Computed values

B19 PtV, at a temperature of 300 K by r2SCAN -> frequency below which heat is carried (50%) 82 cm-1, frequency below which heat is carried (90%) 177 cm-1